Simulation summary

Task: estimate the r2SCAN result for Zr2Ni2Ge [C2/c].
Answer: R(450 nm) 46 %, R(550 nm) 49 %, R(633 nm) 55 % and R(650 nm) 56 %

Task: estimate the PBEsol result for Au1 Fe1 Y2 [P4/mmm, no. 123].
Answer: density of states within about 0.4 eV of the Fermi energy 1.015 states/eV per atom, spin polarisation in the vicinity of the Fermi level -33.44 %, magneto-crystalline anisotropy energy per atom (positive values indicate an easy axis) -0.252 meV atom⁻¹, magneto-crystalline anisotropy energy (MAE) per volume (positive values favour an easy axis) -1.990 MJ/m³ and atomic orbital magnetic moment (most magnetic element) 0.056 μ_B

Q: What does r2SCAN+rVV10 shifted to the HSE06 gap give for RbCdScS3 [P21/m]?
A: The long-wavelength refractive index is 2.23, the clamped-ion dielectric permittivity ε(∞) is 4.96, the refractive index at a wavelength of 589 nm is 2.35, the long-wavelength Δn is 0.155, the birefringence Δn at 589 nm is 0.212 and the Abbe no. is 13.

Q: What does r2SCAN give for Na2Si25C24H15I [P1, no. 1]?
A: The mean atomic volume is 12 Å3/atom.

Q: What does r2SCAN give for Pt2 Ta1 [Immm, no. 71]?
A: The calculated density is 20.01 g/cm3, the mean nearest-neighbor separation is 2.791 angstrom, the unit cell dimension a is 2.837 angstrom, the cell parameter along the b axis is 3.915 angstrom, the unit cell dimension c is 8.536 angstrom and the average Pt-site bond length (12 nearest neighbors) is 2.819 angstrom.

Task: estimate the rVV10 result for Br1 Cl3 Sn1 [Pmn2_1, no. 31].
Answer: mean atomic volume 32 Å3/atom

Task: estimate the r2SCAN result for Ba1 Nd2 O5 Zn1 [I4/mcm, no. 140].
Answer: c_V(298 K) 0.336 J/(g K)

Q: What does r2SCAN+rVV10 give for the CdSiAs2(101)/PbSe(100) interface?
A: The interfacial work of separation is 0.34 J/m2, the closest atomic contact across the interface is 2.75 angstrom and the interfacial dipole energy is 0.20 eV.

Q: What does HSE06 give for Li2S·5H2O [Cmcm, no. 63]?
A: The calculated band gap is 5.4 eV.

Task: estimate the r2SCAN result for Al1 Pd2 Sn4 [R-3m, no. 166].
Answer: shortest Pd–Al distance 2.53 angstrom and shortest Pd–Sn distance 2.76 angstrom

Task: estimate the r2SCAN shifted to the HSE06 gap result for LiBeSb [P63mc].
Answer: long-wavelength refractive index 3.36, clamped-ion dielectric permittivity ε(∞) 11.3, refractive index at a wavelength of 589 nm 3.92, long-wavelength Δn 0.092, birefringence Δn at 589 nm 0.224 and E_onset (direct absorption, α = 1/μm) 1.90 eV

Q: What does PET-MAD-S 1.6 (machine-learned potential) give for Br4 Ca1 Ra1 [C2/m, no. 12]?
A: The mean atomic volume is 36 Å3/atom.

Task: estimate the r2SCAN result for the (101) La3 O7 Ti2 surface [I4/mmm, no. 139] (top layer a half-occupied layer of La, then O, La and O).
Answer: workfunction 2.1 eV

Task: estimate the rVV10 result for Co5 Sb1 Te2 [I4/mmm, no. 139].
Answer: frequency of the lowest Γ-point optical mode (negative values denote imaginary frequencies) 73.47 cm⁻¹

Task: estimate the r2SCAN result for Al9 Pt2 Y1 [I4_1/amd, no. 141].
Answer: ε_1 at 633 nm -8.5 and ε″(633 nm) 32

Q: What does HSE06 give for a native Sn interstitial in F1 O3 P1 Sn1 [P2_1/c, no. 14]?
A: The transition level (+2/+4) above E_v is 0.64 eV, the transition level (+2/+4) below E_c is 3.82 eV, the transition level (0/+2) above E_v is 2.28 eV, the transition level (0/+2) below E_c is 2.18 eV, the acceptor level (-1/0) above E_v is 3.09 eV and the acceptor level (-1/0) below E_c is 1.36 eV.

Q: What does r2SCAN give for PrAgOSe [P4/nmm]?
A: The main component V_zz of the EFG tensor at Se is 9.03 ×10²¹ V/m² and the (V_xx − V_yy)/V_zz at the Se site is 0.00.

Q: What does HSE06 give for Cu replacing Au in Au1 La2 [Pnma, no. 62] (site fraction 1/8) (remark: doubtful: it includes the strain energy of another functional's geometry)?
A: The energy of substitution is 1.5 eV.

Task: estimate the r2SCAN result for Fe4 In1 Sc1 [F-43m, no. 216].
Answer: main component V_zz of the EFG tensor at Sc 0.00 ×10²¹ V/m², main component V_zz of the EFG tensor at Fe -8.33 ×10²¹ V/m², (V_xx − V_yy)/V_zz at the Fe site 0.00 and main component V_zz of the EFG tensor at In 0.00 ×10²¹ V/m²

Q: What does r2SCAN+D3(BJ) give for O3 Sc1 Y1 [P6_3/mmc, no. 194]?
A: The frequency of the lowest Γ-point optical mode (negative values denote imaginary frequencies) is 92.32 cm⁻¹, the mean clamped-ion dielectric constant is 3.948, the orientationally averaged refractive index in the long-wavelength limit is 1.987 and the extraordinary minus ordinary refractive index is 0.012.

Task: estimate the a learned potential, on a structure that the potential relaxed and DFT didn't result for Ba4 O9 V2 [P2_1/c, no. 14].
Answer: volume of the MLFF-optimized structure without DFT optimization 18.40 Å3/atom, formation energy from a machine-learning potential on its own relaxed structure without DFT relaxation -3.014 eV atom⁻¹ and MLIP energy above competing phases (MLIP-relaxed structure, no DFT relaxation) 62 meV atom⁻¹

Q: What does PBEsol give for TiNi6Pt4ZnAl8 [I4/mmm]?
A: The calculated density is 9.50 g/cm3, the formation energy with respect to competing phases is 36 meV atom⁻¹ and the D(E_F) is 0.42 per eV per atom.

Task: estimate the AM05 result for Cu1 Mg1 Sr1 Zn1 [R3m, no. 160].
Answer: density of states within about 0.2 eV of the Fermi energy 0.522 states/eV per atom and mean Fermi speed 6.270 10⁵ m/s

Task: estimate the r2SCAN with HSE06 band edges result for P replacing S in monoclinic Ga2S3 (site at 0.36 0.41 0.12, multiplicity 4, Wyckoff letter a).
Answer: E_ZPL (electron capture, initial charge 0) 2.09 eV, Franck–Condon shift for electron capture at charge 0 0.59 eV, mean phonon energy E_ph for capture of an electron by the 0 charge state 27 meV, S (Huang–Rhys, lower bound) for e⁻ capture at q = 0 22.2, classical nonradiative multiphonon (NMP) barrier for electron capture in charge state 0 0.95 eV and photoluminescence peak energy for radiative recombination of a conduction-band electron with the defect in charge state 0 1.50 eV